MoP(101̄1) deposited on CuAlS₂(101) / r2SCAN+rVV10 / smallest cross-interface atomic separation: 2.22 Å / interfacial dipole shift: -0.41 eV
strontium rhodium cobalt silicide SrRhCoSi₂ [I4̄m2, no. 119], neutral vacancy on the Co sublattice, 25-atom cell / HSE12s / electronic DOS in a window of about ±0.4 eV centered on the Fermi energy: 0.294 states/eV per atom
ordered In₀.₂₅Al₀.₇₅Sb [P4̄3m, no. 215], Sb self-interstitial / HSE06 (remark: further charges may be stable) / trap level Et − Ev (-/+): 0.98 eV / trap depth Ec − Et (-/+): 0.53 eV
indium gallium aluminum antimonide InGaAlSb₃ [Amm2, no. 38] / r2SCAN+rVV10 / electronic DOS in a window of about ±0.4 eV centered on the Fermi energy: 0.315 states/eV per atom
lithium barium titanium fluoride LiBaTiF₆ [C2/c, no. 15] / r2SCAN+U / magnetisation μ0M: 0.086 T
SrHI [P4/nmm] / r2SCAN+rVV10 / E above hull: 0.0 meV atom⁻¹ / E_coh: 3.30 eV per atom / density ρ: 4.61 g cm⁻³ / SOC-corrected formation energy: -1.378 eV per atom [lab value: density = 4.43 g/cm³ (PbClF type, 298 K)]
Ba5Co5O13Cl [C2/m] / r2SCAN+U / onset of opposite-spin states below the top of the valence band: 0.18 eV / energy of the other spin channel's band edge above the conduction band minimum: 0.29 eV
Hf-Ti-Nb-Rh compound HfTiNbRh [P4mm, no. 99] / r2SCAN / electric field gradient (EFG) Vzz at hafnium nuclei: 2.37 ×10²¹ V/m² / asymmetry parameter of the electric field gradient at Hf: 0.00 / size of the Hf NMR quadrupolar coupling CQ: 193 MHz / highest Hf NQR frequency: 41.4 MHz / electric field gradient (EFG) Vzz at titanium nuclei: 0.17 ×10²¹ V/m² / asymmetry parameter of the electric field gradient at Ti: 0.00
Y-Co-Zn compound YCoZn₄ [F4̄3m, no. 216] / r2SCAN / ε″ (interband, 3 eV): 22 / ε″ (interband, 5 eV): 6.3
MoOF [P3m1] / HSE06 / optical permittivity ε_opt: 4.24 / refractive index: 2.06 / linear birefringence: 0.363 / reflectance in the transparent region below the gap: 0.120 / αel: 4.72 Å³ per formula unit
MgZrHg2 [P4/mmm] / r2SCAN / electric field gradient (EFG) Vzz at magnesium nuclei: -0.01 ×10²¹ V/m² / electric field gradient (EFG) Vzz at zirconium nuclei: 5.19 ×10²¹ V/m² / asymmetry parameter of the electric field gradient at Zr: 0.00 / size of the Zr NMR quadrupolar coupling CQ: 22.1 MHz / highest Zr NQR frequency: 6.62 MHz
calcium cobalt phosphide CaCo₆P₄ [P6̄m2, no. 187] / r2SCAN / ρ × λ (worst axis): 75.5 ×10⁻¹⁶ Ω m²
Cs₃HClF [P2₁/m, no. 11] / r2SCAN+rVV10 / formation energy: -1.80 eV per atom
Te(101̄0)/RbSmO₂(0001) stack / r2SCAN+rVV10 with HSE06 band edges (remark: 4f levels left out) / Ev(Te) - Ev(RbSmO₂): 0.33 eV / Ec(Te) - Ec(RbSmO₂): -4.15 eV
Sr-Co-Sn compound SrCo₂Sn₈ [Cccm, no. 66], (010)-oriented surface, terminated by a half-occupied layer of Sn over 2 Sn and Sn / r2SCAN / azimuthally averaged tensile surface stress: 0.7 N/m
lanthanum cobalt nickel oxide La₂CoNiO₆ [R3̄, no. 148] / MACE-MPA-0 (machine-learned potential) / lowest zone-center optical phonon frequency (negative if imaginary): 44.55 cm-1
tantalum disilicide [P3₂12, no. 153], neutral vacancy on the Si sublattice, 27-atom cell, Ta-rich / MACE-MPA-0 (machine-learned potential) / ΔEf: 1.13 eV
Ta-Ga-Al compound Ta₅Ga₂Al [I4/mcm, no. 140] / r2SCAN / tantalum 5d density of states at the Fermi energy per eV per tantalum atom: 0.68 / gallium 4s density of states at the Fermi energy per eV per gallium atom: 0.019 / gallium 4p density of states at the Fermi energy per eV per gallium atom: 0.11 / aluminum 3p density of states at the Fermi energy per eV per aluminum atom: 0.12
CrP₅O₁₅ [P2₁/m, no. 11] / r2SCAN+U+rVV10 / electric field gradient (EFG) Vzz at chromium nuclei: 6.15 ×10²¹ V/m² / asymmetry parameter of the electric field gradient at Cr: 0.85 / size of the Cr NMR quadrupolar coupling CQ: 22.3 MHz / highest Cr NQR frequency: 12.4 MHz
Y3Pd3Al8 [C2/m] / r2SCAN / bulk modulus: 103 GPa
Ca₁₁Si₄O₁₈S [I4/mmm, no. 139], CB electrons / HSE06+SOC / thermoelectric power (TEP) at 600 K with doping of 1e+18 per cubic centimetre: -481 μV K⁻¹ / thermoelectric power (TEP) at 600 K with doping of 1e+19 per cubic centimetre: -286 μV K⁻¹ / thermoelectric power (TEP) at 600 K with doping of 1e+20 per cubic centimetre: -116 μV K⁻¹
MgGaAlSe3Te [P1] / PBEsol / static εr: 9.7
enargite-type copper thiophosphate, mobile holes (h⁺) / HSE06+SOC / maximum PF/τ at 300 K with a Seebeck coefficient of at least 100 μV/K in magnitude: 8.9 ×10¹⁰ W/(m K² s)
nickel stannate [R3̄, no. 148] / r2SCAN+U / average on-site IFC (Ni): 178 N/m / average on-site IFC (Sn): 426 N/m / average on-site IFC (O): 216 N/m